Simulation summary

Crystal	Symmetry	System	Method	Surface energy [J/m²]
Ba2ZnO2F2	I4/mmm, #139	(110) surface, a half-occupied layer of O termination above Ba2ZnF2	DFT-r2SCAN	0.7